Computed values

Hf4Zn3In (space group #47) by r2SCAN => convex hull distance ΔE_hull 65 meV/atom, atomization energy per atom 4.22 eV per atom, density of states at the Fermi level 0.65 per eV per atom, bare Sommerfeld coefficient 12.32 mJ/(mol K²), crystal density 11.39 g/cm³, E_form (SOC) -0.186 eV per atom